Computed values

r2SCAN + SOC run on Cd4SeS3 (Pmn21), holes finished: highest power factor over relaxation time (300 K) = 9.9 ×10¹⁰ W/(m K² s), highest power factor over relaxation time (600 K) = 28 ×10¹⁰ W/(m K² s), highest power factor over relaxation time (900 K) = 44 ×10¹⁰ W/(m K² s)
r2SCAN + SOC run on calcium titanium oxide CaTi₂O₅ (C2, monoclinic), p-type transport (remark: The holes are so heavy that they may hop rather than move in bands, which the calculation assumes) finished: highest power factor over relaxation time (300 K) = 6.2 ×10¹⁰ W/(m K² s), highest power factor over relaxation time (600 K) = 9.1 ×10¹⁰ W/(m K² s), highest power factor over relaxation time (900 K) = 11 ×10¹⁰ W/(m K² s)